Computed values

Q: What does r2SCAN+rVV10 give for CsSH(211) surface (I4/m) (outermost layer H, subsurface Cs<sub>2</sub>S<sub>2</sub>, H and H, from the bulk band edges)?
A: The E<sub>vac</sub> − E<sub>VBM</sub> is 4.57 eV.

Task: estimate the r2SCAN+SOC result for Ta3Nb3W4Mo4 (Cmmm) (remark: doubtful: it includes the strain energy of another functional's geometry).
Answer: formation energy referenced to the Fmmm phases of Ta<sub>3</sub>W<sub>2</sub>Mo<sub>2</sub> and Nb<sub>3</sub>W<sub>2</sub>Mo<sub>2</sub> 0.074 meV per atom

Task: estimate the vdW-DF2 result for InS (Pnnm) (-0.5% biaxial strain in the (001) plane).
Answer: E(ε) − E(0) 0.363 meV per atom and average in-plane stress (σ<sub>xx</sub> + σ<sub>yy</sub>)/2 (tensile > 0) -0.337 GPa

Task: estimate the r2SCAN+rVV10 result for melt-quenched amorphous In–Sn–Ga–O (24.4 at.% In, 9.2 at.% Sn, 4.6 at.% Ga and 61.8 at.% O) (remark: a learned potential made the glass).
Answer: phonon heat capacity C<sub>v</sub>(100 K) in the harmonic approximation 0.165 J/g·K, phonon heat capacity C<sub>v</sub>(150 K) in the harmonic approximation 0.241 J/g·K, phonon heat capacity C<sub>v</sub>(200 K) in the harmonic approximation 0.299 J/g·K, phonon heat capacity C<sub>v</sub>(250 K) in the harmonic approximation 0.342 J/g·K, phonon heat capacity C<sub>v</sub>(300 K) in the harmonic approximation 0.373 J/g·K and phonon heat capacity C<sub>v</sub>(400 K) in the harmonic approximation 0.412 J/g·K

Task: estimate the r2SCAN result for YbMn<sub>2</sub>Si<sub>2</sub> (I4/mmm) (remark: metallic, and in good metals electrons carry most of the heat).
Answer: Pugh ratio (K/G) 1.27, speed of sound (longitudinal) 4.91 km/s, transverse sound velocity 3.04 km/s, average speed of sound 3.35 km/s, θ<sub>D</sub> 391 K and κ<sub>ph</sub>,min 0.94 W/m·K

Q: What does r2SCAN+rVV10 give for C9H12N2O2S (P21)?
A: The 2p orbital population per C atom (occupied states) is 2.9, the VBM-referenced center of mass of the occupied C 2p partial DOS is -4.35 eV, the 1s orbital population per H atom (occupied states) is 0.7, the VBM-referenced center of mass of the occupied H 1s partial DOS is -5.38 eV, the 2p orbital population per O atom (occupied states) is 4.8 and the VBM-referenced center of mass of the occupied O 2p partial DOS is -3.62 eV.

Q: What does r2SCAN+rVV10 give for Rb<sub>2</sub>NbBr<sub>4</sub>Cl<sub>2</sub> (I4/mmm)?
A: The m<sub>h</sub> (∥ ab) is 13 m0.

Task: estimate the r2SCAN result for V<sub>5</sub>GaAl<sub>2</sub> (I4/mmm).
Answer: 3p orbital population per Al atom (occupied states) 2.5 and DOS-weighted average of E − E<sub>F</sub> over occupied Al 3p states -3.65 eV

Q: What does r2SCAN+rVV10 give for Sr<sub>2</sub>Pd<sub>2</sub>Bi<sub>3</sub> (Cmcm)?
A: The bulk modulus is 54 GPa.

Q: What does HSE06 give for Ni6SnGe (P4/mmm)?
A: The largest unsigned sphere-projected magnetic moment among nickel sites is 0.84 μB.

Task: estimate the r2SCAN result for LaCu<sub>4</sub>AsP<sub>2</sub> (P4/nmm).
Answer: bare conduction-electron plasma energy E<sub>p</sub> 3.03 eV, minimum unscreened plasma energy over polarizations 2.64 eV, first (lowest) plasmon energy 15.61 eV, fraction of incident sunlight absorbed by an opaque specimen 52 %, visible transmittance T<sub>vis</sub> at a film thickness of 10 nm 20 % and spectral width of the hyperbolic regime 0.00 eV

Q: What does r2SCAN give for a neutral Al vacancy in Au2HfAl (Fm-3m) (Al-rich) (remark: ends as Au on Al's site beside a vacancy of Au)?
A: The unrelaxed E<sub>form</sub> is 1.28 eV.